Calculated properties

r2SCAN gives Ca2Ag2Au3 (space group C2/m) a DOS at the Fermi level of 0.29 per eV per atom.

r2SCAN predicts that Mg3PdPt (space group Cmcm) has a DOS at the Fermi level of 0.31 per eV per atom.

r2SCAN gives CaY2Zn2 (space group P4/mbm) a DOS at the Fermi level of 0.84 per eV per atom.

r2SCAN predicts that ScZrRuCu (space group F-43m) has a DOS at the Fermi level of 0.60 per eV per atom.

r2SCAN predicts that Y2RhAgGa4 (space group Amm2) has a DOS at the Fermi level of 0.40 per eV per atom.

r2SCAN gives Sr2RhPt3In4 (space group P-4m2) a DOS at the Fermi level of 0.41 per eV per atom.

r2SCAN predicts that Ca3LaRh2 (space group C2/m) has a DOS at the Fermi level of 0.55 per eV per atom.

r2SCAN predicts that Nb4ZnB (space group P4/mcc) has a DOS at the Fermi level of 0.71 per eV per atom.